{"formula": "0.64 µm, 1×10¹⁵ cm⁻³ doped Ga4As3P layer", "xc": "VASP (mBJ)", "remark": "an upper limit", "log10 tunneling leakage at breakdown [A/cm²]": -20}